Simulation summary

Al₇FeBi₄O₁₈ in P2; DFT-HSE06; calculated smallest direct gap 4.03 eV; calculated energy gap including spin-orbit interaction 3.95 eV
ordered RbI₀.₈Cl₀.₂ in Immm; r2SCAN+rVV10; convex hull distance ΔE_hull 15 meV per atom; atomisation energy per atom 2.94 eV atom⁻¹; mass density 3.51 g/cm^3; heat of formation with spin-orbit effects included -1.798 eV atom⁻¹
GaInZnSe₃S in P1; r2SCAN+rVV10; volume per atom 24.7 Å3/atom
CoMnTiSi in F-43m; DFT-r2SCAN; shear modulus μ 154 GPa; Young's modulus E 381 GPa; Poisson's ratio ν 0.23; mass density 6.89 g/cm^3; bulk modulus (K) 239 GPa; universal anisotropy 0.01
NiCu₃Br₈ in C2/m; r2SCAN+U+rVV10 shifted to the HSE06 gap; n (λ = 589 nm, E nearly ⊥ bc) 2.26; n(589 nm) at 5° from c 3.12; principal refractive index at 589 nm (3° from b) 3.92
InNiSr₃O₆ in C2/c; r2SCAN+U; electron effective mass 4.30 mₑ
MgGeAsP in I2₁2₁2₁; r2SCAN+D3(BJ) (remark: doubtful); electron effective mass 0.39 mₑ
NaKO in Cmce; DFT (LDA); calculated smallest valence-to-conduction band gap at the same k-point 1.397 eV
Pt₂PaLi₂ in R-3m; DFT-r2SCAN; average Bader volume of Li 3.2 Å3; average Bader volume of Pa 20.2 Å3; average Bader volume of Pt 29.7 Å3
ordered In₀.₃₇₅Ga₀.₆₂₅Se₀.₆₂₅S₀.₃₇₅ in P3m1; r2SCAN+D3(BJ); lowest zone-center optical phonon frequency (negative if imaginary) 12.68 cm^-1
AlPt₃KO₈ in Cm; DFT-r2SCAN; m_h* (17° from a*) 1.9 mₑ; m_h* along b 4.6 mₑ; hole mass 17° off the c-axis 5.7 mₑ
NiZn₂AsO₆ in C2/c; r2SCAN+U (remark: without LO-TO splitting); highest Γ-point phonon frequency 742 cm^-1
corundum-type In2O3 in R-3c, (10-14) surface; r2SCAN+rVV10; surface energy per unit area 1.72 J/m²
cubic VSrO₃, +4.5% shear strain between [110] and [001]; vdW-DF2; average DOS within approximately ±0.2 eV of the Fermi level 0.403 states/eV per atom; spin polarization near E_F 46.93 %; maximum atom-resolved spin moment 0.772 μB; strain-induced change in total energy 8.607 meV per atom; shearing stress 4.987 GPa
ordered Mg₀.₅Zn₀.₅Se in P3m1; DFT-HSE06; calculated band gap 2.78 eV
(110) defect-spinel Al₂S₃ surface, outermost layer half a plane of Al₃S₆, subsurface Al, from the bulk band edges; DFT-r2SCAN; surface EA 4.43 eV